{"formula": "KLiZn2O3", "sg": "#136", "xc": "r2SCAN shifted to the HSE06 gap", "onset of direct absorption at 1 per μm [eV]": 3.62, "calculated onset above band gap [eV]": 0.01, "onset of direct absorption at 10 per μm [eV]": 4.19, "direct absorption at 589 nm [per μm]": 0.00, "efficiency of an ideal solar cell 0.5 μm thick by direct absorption [%]": 0.8}